First-principles data

Task: estimate the HSE06 result for orthorhombic BiRhSe3O9 (space group No. 19).
Answer: theoretical E_gap 3.35 eV

Q: What does the study of a defect (r2SCAN, along one configuration coordinate) give for Co on Ga's site in beta-Ga2O3 (space group C2/m)?
A: The full width at half maximum of the defect emission at 300 K is 0.55 eV and the Huang–Rhys parameter S of the defect center is 8.2.

Task: estimate the r2SCAN shifted to the HSE06 gap + spin-orbit coupling result for monoclinic Pa2Pb3Se8 (space group No. 12).
Answer: theoretical absorption onset energy minus bandgap 0.51 eV, direct absorption edge (α = 10 μm⁻¹) 2.38 eV, direct absorption coefficient at 589 nm 4.4 per μm and ideal solar cell efficiency for a 0.5 μm thick absorber with direct absorption only 19.4 %

Task: estimate the r2SCAN+U result for rhombohedral ordered Mg0.5Zn0.5MnO3 (space group No. 146).
Answer: n(Zn 3d) per atom summed over filled states 9.9, DOS-weighted average of E − E_VBM over occupied Zn 3d states -4.46 eV, n(Mn 3d) per atom summed over filled states 4.8, DOS-weighted average of E − E_VBM over occupied Mn 3d states -3.82 eV, n(O 2p) per atom summed over filled states 5.1 and DOS-weighted average of E − E_VBM over occupied O 2p states -2.84 eV